{"compound": "Zr2HfBa3O9", "space_group": "Cmmm, No. 65", "method": "PBEsol", "conventional cell volume [Å³]": 436.9, "number of formula units Z": 2, "volume per atom [Å³]": 14.56}
{"compound": "ordered La3In0.5Ga0.5", "space_group": "P-6m2, No. 187", "method": "r2SCAN", "volume of the conventional unit cell [Å³]": 251.3, "number of atoms in the cell": 8}
{"compound": "ordered SnS1.5Se0.5", "space_group": "Pm, No. 6", "method": "PET-OMat-S+D3(BJ) (machine-learned potential)", "conventional cell volume [Å³]": 141.2, "number of atoms in the cell": 6, "volume per atom [Å³]": 23.53}
{"compound": "Bi2Pt2HfMg", "space_group": "I-42d, No. 122", "method": "PBEsol", "cell volume V [Å³]": 538.0, "number of atoms in the cell": 24, "volume per atom [Å³]": 22.41}
{"compound": "Al2Ta", "space_group": "Fddd, No. 70", "method": "EAM (force field)", "unit cell volume [Å³]": 420.5, "number of atoms in the cell": 24}
{"compound": "BiTi3", "space_group": "P63/mmc, No. 194", "method": "PBEsol", "unit cell volume [Å³]": 143.9, "number of formula units Z": 2}
{"compound": "TiZrPb2O6", "space_group": "Pmm2, No. 25", "method": "PBE", "volume of the unit cell (10 atoms) [Å³]": 139.6}
{"compound": "SnGe2CO8", "space_group": "Cmm2", "method": "PET-MAD-S 1.6 (machine-learned potential)", "remark": "doubtful: it relaxed to a cell whose proportions differ from the given one's by over 8%", "unit-cell volume (Z = 2) [Å³]": 242.7}
{"compound": "D022-Ga3Ti", "space_group": "I4/mmm, No. 139", "method": "r2SCAN", "cell volume V (8 atoms) [Å³]": 123.6}
{"compound": "YLi2NaP2", "space_group": "P-3m1, No. 164", "method": "r2SCAN0", "unit cell volume [Å³]": 104.5, "number of formula units Z": 1}
{"compound": "Fe2YSrO6", "space_group": "Pmn21, No. 31", "method": "r2SCAN+U", "volume of the conventional unit cell (20 atoms) [Å³]": 228.2, "volume per atom [Å³]": 11.41}
{"compound": "ordered ScAs0.5Sb0.5", "space_group": "P4/mmm, No. 123", "method": "r2SCAN", "unit cell volume (4 atoms) [Å³]": 92.20}
{"compound": "Ga4In2SeS5", "space_group": "Cc, No. 9", "method": "r2SCAN+rVV10", "volume of the conventional unit cell (48 atoms) [Å³]": 1138}
{"compound": "SnGe2Si3N8", "space_group": "C2, No. 5", "method": "r2SCAN", "conventional cell volume [Å³]": 307.6, "number of atoms in the cell": 28}
{"compound": "BiAg4Sb3O4S4", "space_group": "I4mm, No. 107", "method": "r2SCAN+D3(BJ)", "volume of the unit cell [Å³]": 538.3, "number of atoms in the cell": 32, "volume per atom [Å³]": 16.82}
{"compound": "PbLi2GeSe3S", "space_group": "Cm, No. 8", "method": "HSE06", "unit-cell volume (Z = 2) [Å³]": 377.6}